Task: estimate the DFT-r2SCAN result for VMoCoPt [Pmmm].
Answer: mean V Bader volume 9.5 Å^3, mean Mo Bader volume 14.1 Å^3, mean Co Bader volume 11.7 Å^3 and mean Pt Bader volume 18.8 Å^3

Task: estimate the DFT-HSE06 result for C on Hf's site in monoclinic HfO2 [P21/c].
Answer: trap level E_t − E_v (0/+) 0.74 eV, trap depth E_c − E_t (0/+) 4.98 eV, trap level E_t − E_v (2-/0) 4.31 eV, trap depth E_c − E_t (2-/0) 1.41 eV, trap level E_t − E_v (4-/2-) 4.93 eV and trap depth E_c − E_t (4-/2-) 0.78 eV